Calculated properties

According to r²SCAN, Zr2ReIn [Fm-3m] has a first-step H2 uptake by mass of 0.04 %.